First-principles data

- KHgBi (space group Pnma): LDA density ρ 8.22 g/cm^3, density of states at the Fermi energy 0.07 per eV per atom
- Zr2CuSb3 (space group P-4m2): PBEsol intrinsic coherence length ξ_0 708 nm, λ⟨ω²⟩ 100 meV², London magnetic penetration depth of the defect-free crystal 68 nm, logarithmic average phonon frequency ω_log 12.6 meV
- ZrRhGa (space group P-62m): r2SCAN density ρ 8.65 g/cm^3, E_coh 5.55 eV per atom, density of states at the Fermi energy 0.59 per eV per atom
- A-type Pr2O3 (space group P-3m1): HSE06 (remark: 4f levels left out) computed minimum direct energy gap 5.54 eV
- claudetite I (As2O3): DD-r2SCANH with spin-orbit coupling DD-r²SCANH direct–fundamental gap difference E_g,dir − E_g 0.22 eV
- La4N2Se3 (space group C2/c): PBE density ρ 5.90 g/cm^3, decomposition energy ΔE_d (compound minus competing phases) -66 meV per atom, E_coh 5.78 eV per atom
- ZrTi2NbN4 (space group P4mm): MACE-MPA-0 (machine-learned potential) lowest optical-branch frequency at the BZ center (negative for an imaginary mode) 99.15 cm⁻¹
- Gd3Ir7B2 (space group R-3m): r2SCAN maximum on-site magnetic moment 7.11 μB, volume magnetization μ_0M 1.31 T, absolute spin polarisation at the Fermi level 2 %, energy of the lowest non-ferromagnetic order relative to the ferromagnetic state 11 meV per magnetic atom